Calculated properties

With r²SCAN, we obtain for Pd4Cu2Ag3 [C2/m] an unscreened Drude plasma energy of 5.84 eV, a minimum unscreened ħω_p over polarizations of 5.53 eV, a plasmonic quality factor −ε_1/ε_2 at 633 nm of 0.48, a solar energy absorption of an opaque layer of 35 %, a visible transmittance T_vis at a film thickness of 10 nm of 29 % and a spectral extent of optical hyperbolicity of 0.00 eV.
Calculations on La2CuAl6Si4 [R-3m] with r²SCAN yield a g(E_F) of 0.24 per eV per atom.
Calculations on a vacancy on the arsenic sublattice (VAs) in Ba2Sr3As4 [P21/c] (site 4e at 0.0 0.11 0.61, in the growth that favours it most) with r²SCAN+rVV10 with HSE06 band edges (remark: further charges may be stable) yield an E_form at the VBM (q = +1) of -0.02 eV.
Calculations on YNi4Sn [Cmmm] with r²SCAN yield a bare plasma frequency ω_pl of 4.33 eV, a v_F,rms of 3.66 ×10⁵ m/s, a ρλ of 10.7 ×10⁻¹⁶ Ω m², a lowest free-carrier plasma energy of 3.93 eV, a plasma frequency along the direction where it is highest of 4.91 eV and a resistivity–mean free path product along the best axis of 9.26 ×10⁻¹⁶ Ω m².
With HSE, we obtain for HfVN3 [P63/mmc] a computed bandgap energy of 0.00 eV.
With HSE06 with spin–orbit coupling, we obtain for ZnSe/Mg0.3125Zn0.6875Se, coherently strained to (001)-oriented GaAs a CBO (Mg0.3125Zn0.6875Se relative to ZnSe) of 0.037 eV, a VBO (ZnSe relative to Mg0.3125Zn0.6875Se) of 0.236 eV, a computed energy gap of ZnSe of 2.318 eV and a computed energy gap of Mg0.3125Zn0.6875Se of 2.591 eV.
With r²SCAN with HSE06 band edges, we obtain for interstitial Li in Cs2SO4 [Pnma] (in the growth that favours it most) (remark: further charges may be stable) an E_form at the VBM (q = +1) of -2.52 eV and an E_form at the VBM (q = 0) of 2.41 eV.
Calculations on Cs4BiAsO5 [Cm] with r²SCAN yield an average volume per atom of 26.7 A^3/atom.
With r²SCAN, we obtain for Fe6GaGe [P-6m2] a 3d-projected electron count per Fe site in the occupied bands of 6.8, a normalized first moment of the occupied Fe 3d projected density of states about E_F of -2.64 eV, a 4s-projected electron count per Ga site in the occupied bands of 1.3, a normalized first moment of the occupied Ga 4s projected density of states about E_F of -7.65 eV, a 4p-projected electron count per Ga site in the occupied bands of 2.8 and a normalized first moment of the occupied Ga 4p projected density of states about E_F of -3.84 eV.
With r²SCAN with spin–orbit coupling, we obtain for holes in CdZnSn2As4 [I-4] (remark: The undoped crystal's own electrons and holes change the coefficient by 10 μV/K or more up to 10¹⁸ per cm³ at 300 K, up to 10¹⁹ at 600 K and up to 10²⁰ at 900 K, and the second set's often at heavier doping and lower temperature too. Those values, of which some even have their sign reversed, hang on the gap, and on giving electrons and holes the same relaxation time. r2SCAN usually makes a gap too narrow. HSE06 gives these bands a gap of 0.45 eV) a maximum power factor per unit relaxation time (PF/τ) at 300 K of 8.7 ×10¹⁰ W/(m K² s), a maximum power factor per unit relaxation time (PF/τ) at 600 K of 30 ×10¹⁰ W/(m K² s) and a maximum power factor per unit relaxation time (PF/τ) at 900 K of 57 ×10¹⁰ W/(m K² s).
Calculations on Pt3AuZn8 [I4/mmm] with r²SCAN yield a Zn-site V_zz of 2.36 ×10²¹ V/m², a η of the EFG at Zn of 0.07, a Zn quadrupolar coupling magnitude of 6.96 MHz and a max. NQR freq. (Zn) of 2.09 MHz.
Calculations on Ir2AuIn4 [R-3m] with r²SCAN yield an absorption cross section per particle volume (C_abs/V) for a small sphere immersed in water, 400 to 700 nm of 17 μm²/μm³ and an absorption cross section per particle volume (C_abs/V) for a small sphere immersed in water, 700 to 1350 nm of 5.6 μm²/μm³.
With r²SCAN+rVV10 shifted to the HSE06 gap, we obtain for CdC2O2N2H6I2 [P-1] a static index of refraction (electronic only) of 1.83, a high-frequency dielectric constant of 3.34, a 589 nm refractive index of 1.87, a birefringence Δn at long wavelengths of 0.114, a 589 nm birefringence of 0.124 and a constringence of 25.
Calculations on CuFeCr4S8 [F-43m] with r²SCAN yield a shortest Cu–S bond length of 2.28 angstrom, a shortest Fe–S bond length of 2.28 angstrom and a shortest Cr–S bond length of 2.38 angstrom.
Calculations on TmPt2B [P6222] with r²SCAN yield a DOS at the Fermi level (SOC included) of 0.18 per eV per atom.
With r²SCAN+rVV10 with HSE06 band edges, we obtain for a native silicon interstitial (Si(i)) in Ba2SiSe4 [P21/m] (in the growth that favours it most) an E_form at the VBM (q = -2) of 7.38 eV.